Simulation summary

tetragonal Y2Pt3CuSi4 [#115] | r²SCAN | formation energy relative to the convex hull: 0.0 meV per atom | cohesion energy: 5.84 eV/atom | DOS(EF): 0.34 per eV per atom | Sommerfeld parameter γ from the bare DOS at EF: 8.1 mJ/(mol K²) | density: 9.24 g cm⁻³ | formation energy per atom including spin-orbit coupling: -1.046 eV/atom
monoclinic Fe4Co3 [#12] | r²SCAN | formation energy relative to the convex hull: 36 meV per atom | cohesion energy: 4.86 eV/atom | DOS(EF): 0.39 per eV per atom | Sommerfeld parameter γ from the bare DOS at EF: 6.51 mJ/(mol K²) | density: 8.30 g cm⁻³